| compound | symmetry | theory | remark | result |
|---|---|---|---|---|
| orthorhombic LiTi2V3O12 | Cmcm | PBEsol | - | cell volume 890.6 Å³; number of formula units Z 4 |
| orthorhombic ordered ZnSb0.5As0.5 | Pca21 | r²SCAN | - | cell volume 349.4 Å³; number of atoms in the cell 16; volume per atom 21.84 Å³ |
| tetragonal Cu32Hg15MnO64 | I-4 | r²SCAN+U | - | cell volume (Z = 2) 2466 Å³ |
| hexagonal Ru3Ir | P-6m2 | PBEsol | - | cell volume 53.99 Å³; number of atoms in the cell 4; volume per atom 13.50 Å³ |
| hexagonal AuAg4In3 | P-6m2 | HSE06 | - | cell volume 166.1 Å³; number of atoms in the cell 8 |
| monoclinic V4OF11 | C2 | r²SCAN+U | - | cell volume (Z = 2) 395.2 Å³; volume per atom 12.35 Å³ |
| tetragonal CdRu2Al3 | P4/mmm | HSE06 | - | cell volume (Z = 1) 89.92 Å³; volume per atom 14.99 Å³ |
| monoclinic KCu3Cl6 | C2/m | r²SCAN | - | cell volume (20 atoms) 446.0 Å³; volume per atom 22.30 Å³ |
| trigonal Ni4Cu5Sn3 | P3m1 | HSE06 | - | cell volume (12 atoms) 161.5 Å³ |
| tetragonal Ca5Mg | P4/mmm | PBEsol | - | cell volume 224.2 Å³; number of formula units Z 1; volume per atom 37.36 Å³ |
| Ba2BiCl | R-3m | PET-OMAD-S (machine-learned potential) | - | cell volume (hexagonal axes) 472.2 Å³; number of formula units Z 3 |
| monoclinic InGaAl2N3As | Cm | PBEsol | - | cell volume (16 atoms) 226.5 Å³; volume per atom 14.16 Å³ |
| tetragonal RuNiAl3 | I4mm | PBE | - | cell volume (Z = 2) 133.9 Å³ |
| PbGeCSi | P3m1 | PET-OMat-S (machine-learned potential) | - | cell volume 82.03 Å³; number of atoms in the cell 4 |
| hexagonal TaTiVN3 | P-6 | r²SCAN+SOC | - | cell volume 62.30 Å³; number of formula units Z 1 |
| trigonal Ti10CSb6 | P-31m | r²SCAN | - | cell volume 299.5 Å³; number of atoms in the cell 17; volume per atom 17.62 Å³ |
| rhombohedral TiCu | R-3m | PET-OMAD-S (machine-learned potential) | - | cell volume (hexagonal axes) 82.65 Å³; number of formula units Z 3 |
| Ca2N | R-3m | PBEsol | - | cell volume (hexagonal axes) 208.7 Å³; number of formula units Z 3 |
| monoclinic Ca2RuGe2 | C2/m | r²SCAN | - | cell volume 433.2 Å³; number of formula units Z 4; volume per atom 21.66 Å³ |
| tetragonal Ba3ZrSn2O9 | P4/mmm | PBEsol | - | cell volume (Z = 1) 213.6 Å³ |
| MgZnSi2As4 | Pc | LDA | - | cell volume 351.2 Å³; number of formula units Z 2 |
| hexagonal WSSe | P-6m2 | GFN1-xTB (tight binding) | doubtful: it relaxed to a cell whose proportions differ from the given one's by over 8% | cell volume 107.1 Å³; number of formula units Z 2 |
| monoclinic P3O4F5 | Cm | r²SCAN+D4 | - | cell volume 379.4 Å³; number of atoms in the cell 24 |
| orthorhombic LiSr3PaN4 | Pnna | r²SCAN | - | cell volume (Z = 4) 679.3 Å³; volume per atom 18.87 Å³ |
| trigonal cesium hexafluorotitanate(IV) | P-3m1 | r²SCAN | - | cell volume (Z = 1) 165.2 Å³ |
| orthorhombic Mg3Hg2Be5F20 | Fddd | r²SCAN | - | cell volume 2597 Å³; number of formula units Z 8 |
| triclinic LiMnOs3 | P-1 | r²SCAN | - | cell volume (80 atoms) 1189 Å³; volume per atom 14.86 Å³ |
| A-type lutetium sesquioxide | P-3m1 | r²SCAN | - | cell volume 63.39 Å³; number of formula units Z 1; volume per atom 12.68 Å³ |
| Pt5Si3 | Pbam | PBEsol | - | cell volume (Z = 2) 238.0 Å³ |
| orthorhombic Sr3ScInSb4 | Pnnm | r²SCAN | - | cell volume 1206 Å³; number of atoms in the cell 36; volume per atom 33.50 Å³ |
| monoclinic Mg4Sc5In3S16 | P2 | r²SCAN+rVV10 | - | cell volume 609.6 Å³; number of formula units Z 1; volume per atom 21.77 Å³ |
| rhombohedral Fe5CoNi | R3m | MACE-MPA-0 (machine-learned potential) | - | cell volume (hexagonal axes, Z = 3) 244.6 Å³ |